DFT results

1. Au₃Cd (No. 221): DFT (r2SCAN) unit-cell volume 72.24 Å³, number of atoms in the cell 4